DFT-PBEsol predicts that SrRuTeO₆ (space group P312, No. 149) has a unit cell volume (Z = 1) of 126.7 Å³.

r2SCAN+D3(BJ) gives C24H15NF6O8S8 (space group P-1) (remark: doubtful: the cell isn't fully relaxed) a unit cell volume of 644.8 Å³, a number of atoms in the cell of 62 and a volume per atom of 10.40 Å³.

DFT (LDA) gives SnSi₂CGe₂ (space group P3m1, No. 156) a unit cell volume of 104.9 Å³, a number of atoms in the cell of 6 and a volume per atom of 17.48 Å³.

DFT-r2SCAN gives Sr₂YFeO₆ (space group Fm3̄m, No. 225) (remark: not the ground state) a unit cell volume of 518.0 Å³, a number of atoms in the cell of 40 and a volume per atom of 12.95 Å³.

DFT-r2SCAN predicts that Hf₃ZnN (space group Pm3̄m, No. 221) has a unit cell volume of 83.40 Å³, a number of formula units Z of 1 and a volume per atom of 16.68 Å³.

DFT-PBEsol gives CsRbFeH₄ (space group I4̄m2, No. 119) a unit cell volume (Z = 2) of 305.8 Å³.

HISS gives Fr2MnCl6 (space group Fm-3m) a unit cell volume (Z = 4) of 1162 Å³.

DFT-PBEsol predicts that NaCa₂CsCl₆ (space group R3, No. 146) has a unit cell volume (hexagonal axes, 30 atoms) of 863.9 Å³.